LaIrCuSi2 (I-4m2) was studied in r²SCAN, where its 3d orbital population per Cu atom (occupied states) equals 9.7, its mean energy of the filled copper 3d states measured from the Fermi level equals -3.66 eV, its 3p orbital population per Si atom (occupied states) equals 3.0 and its mean energy of the filled silicon 3p states measured from the Fermi level equals -3.69 eV.
Within r²SCAN+rVV10, La6Os2PtBr3 (C2/m) is found to have a 5d orbital population per Pt atom (occupied states) of 8.9, a mean energy of the filled platinum 5d states measured from the Fermi level of -3.65 eV, a 4p orbital population per Br atom (occupied states) of 5.4 and a mean energy of the filled bromine 4p states measured from the Fermi level of -5.45 eV.
Within r²SCAN, Ba3Y2WO9 (P-3m1) is found to have a 5p orbital population per Ba atom (occupied states) of 5.9, a Ba 5p-band center vs. VBM (occupied states) of -11.16 eV, a 4d orbital population per Y atom (occupied states) of 1.3, an Y 4d-band center vs. VBM (occupied states) of -2.18 eV, a 5d orbital population per W atom (occupied states) of 3.1 and a W 5d-band center vs. VBM (occupied states) of -4.38 eV.
C15H8FNO2 (P-1) was studied in r²SCAN+rVV10, where its 2p orbital population per N atom (occupied states) equals 3.6, its N 2p-band center vs. VBM (occupied states) equals -6.05 eV, its 2p orbital population per F atom (occupied states) equals 5.3 and its F 2p-band center vs. VBM (occupied states) equals -6.33 eV.
FrBiCdCl6 (P312) was studied in r²SCAN+rVV10, where its 6s orbital population per Bi atom (occupied states) equals 2.0, its Bi 6s-band center vs. VBM (occupied states) equals -8.60 eV, its 6p orbital population per Bi atom (occupied states) equals 1.8, its 4d orbital population per Cd atom (occupied states) equals 10, its Cd 4d-band center vs. VBM (occupied states) equals -6.63 eV and its 3p orbital population per Cl atom (occupied states) equals 5.6.
Within r²SCAN, Pd4Pt5Al4 (I4/m) is found to have a 4d orbital population per Pd atom (occupied states) of 9.3, a mean energy of the filled palladium 4d states measured from the Fermi level of -3.07 eV, a 5d orbital population per Pt atom (occupied states) of 9.1, a mean energy of the filled platinum 5d states measured from the Fermi level of -3.63 eV, a 3p orbital population per Al atom (occupied states) of 2.1 and a mean energy of the filled aluminum 3p states measured from the Fermi level of -4.54 eV.
C5H16ClN2O4PPd (P-1) was studied in r²SCAN+rVV10, where its 2p orbital population per N atom (occupied states) equals 3.8, its N 2p-band center vs. VBM (occupied states) equals -6.25 eV, its 1s orbital population per H atom (occupied states) equals 0.6, its H 1s-band center vs. VBM (occupied states) equals -5.79 eV, its 4d orbital population per Pd atom (occupied states) equals 8.7 and its Pd 4d-band center vs. VBM (occupied states) equals -1.77 eV.
Within r²SCAN, Y4Mg3Pt (P4/mmm) is found to have a 4d orbital population per Y atom (occupied states) of 2.4, a mean energy of the filled yttrium 4d states measured from the Fermi level of -1.45 eV, a 5d orbital population per Pt atom (occupied states) of 9.0 and a mean energy of the filled platinum 5d states measured from the Fermi level of -3.41 eV.
Ag5Zn7 (C2/m) was studied in r²SCAN, where its 4d orbital population per Ag atom (occupied states) equals 9.9, its mean energy of the filled silver 4d states measured from the Fermi level equals -5.37 eV, its 3d orbital population per Zn atom (occupied states) equals 10 and its mean energy of the filled zinc 3d states measured from the Fermi level equals -7.81 eV.
Within r²SCAN, RhZnAl4 (I4_1/amd) is found to have a 4d orbital population per Rh atom (occupied states) of 8.6, a mean energy of the filled rhodium 4d states measured from the Fermi level of -3.10 eV, a 3d orbital population per Zn atom (occupied states) of 9.9, a mean energy of the filled zinc 3d states measured from the Fermi level of -7.96 eV, a 3p orbital population per Al atom (occupied states) of 2.2 and a mean energy of the filled aluminum 3p states measured from the Fermi level of -3.43 eV.
BaLa2Ta2N6 (I4/mmm) was studied in r²SCAN, where its 5d orbital population per Ta atom (occupied states) equals 2.7, its mean energy of the filled tantalum 5d states measured from the Fermi level equals -3.80 eV, its 2p orbital population per N atom (occupied states) equals 4.1 and its mean energy of the filled nitrogen 2p states measured from the Fermi level equals -2.84 eV.
La8P3OTe4 (R-3m) was studied in r²SCAN+rVV10, where its 2p orbital population per O atom (occupied states) equals 4.9, its mean energy of the filled oxygen 2p states measured from the Fermi level equals -4.49 eV, its 5s orbital population per Te atom (occupied states) equals 1.6, its mean energy of the filled tellurium 5s states measured from the Fermi level equals -11.73 eV, its 5p orbital population per Te atom (occupied states) equals 4.4 and its mean energy of the filled tellurium 5p states measured from the Fermi level equals -3.41 eV.